{"compound": "V2Pd8Cu", "space_group": "C2/m, no. 12", "method": "r²SCAN+SOC", "magnetic anisotropy energy (MAE) [meV per magnetic atom]": 0.12, "hardness parameter κ": 2.07, "theoretical limit of the magnetic energy product (BH)_max [kJ/m³]": 14, "spin magnetization [T]": 0.26}